Calculated properties

crystal  symmetry  system  theory  result
orthorhombic Pd₃Sr₂Sb₂As  Immm  -  r²SCAN  number of electrons in occupied 4s states per As atom 1.7; centroid of the occupied As 4s PDOS (E_F = 0) -11.15 eV; number of electrons in occupied 4p states per As atom 4.2; centroid of the occupied As 4p PDOS (E_F = 0) -2.95 eV
La4BiTe3  I4/mmm  -  r²SCAN  theoretical density 6.82 g cm⁻³; energy relative to the most stable decomposition products 0 meV per atom; atomization energy per atom 4.82 eV per atom; D(E_F) 0.59 per eV per atom
LiSeF5  Cc  O on F's site, site 4a at 0.33 0.48 0.3  HSE06  (0/1+) thermodynamic transition level above the valence band edge 1.95 eV; (0/1+) thermodynamic transition level below the conduction band edge 5.21 eV; (1-/0) thermodynamic transition level above the valence band edge 2.18 eV; (1-/0) thermodynamic transition level below the conduction band edge 4.98 eV
Li2Cu2O(SO4)2  P42  -  r²SCAN  formation energy -1.5 eV per atom